DFT results

CoScCl6 (C2, #5) by r2SCAN with spin–orbit coupling => SOC-induced valence-band spin splitting 19 meV, energy separation of the spin-split conduction bands 1 meV